compound	space group	case	functional	remark	result
manganese zinc germanide (Mn2ZnGe)	P4/mmm	-	DFT (r2SCAN)	-	volume 14.1 Å³/atom
TaNbC2	I41/amd	-	DFT-PBEsol	-	volume 11.0 Å³/atom
La-Ni compound La3Ni	Pnma	-	rev-vdW-DF2	-	magnetic moment 0.00 μB/atom
Ca-La-In-Sn compound CaLaInSn	F-43m	neutral Ca-on-Sn antisite (Ca_{Sn}), pure-element reservoirs, 32-atom supercell	DFT (LDA)	doubtful: it includes the strain energy of another functional's geometry	formation energy 0.44 eV